Simulation summary

- BiO$_9$Ta$_3$(001) slab (P2$_1$/m), terminated by 2 O, with Bi beneath, from the bulk band edges: r2SCAN CBM depth below vacuum 3.50 eV
- B$_2$BiFO$_4$(10-10) slab (P3$_2$), terminated by F (out of BiF$_2$), with O and Bi beneath, from the bulk band edges: HSE06 CBM depth below vacuum 2.66 eV
- CaZrO$_3$ (calcium zirconium oxide), (010) film, thickness: approx. 10 Å, indexing: ordered cell, substitution: Sr for outermost Ca: PBEsol CBM depth below vacuum 1.12 eV
- paraelectric barium monoaluminate(10-11) slab, terminated by half a plane of O, with O and Al beneath, from the bulk band edges: HSE06 CBM depth below vacuum 1.68 eV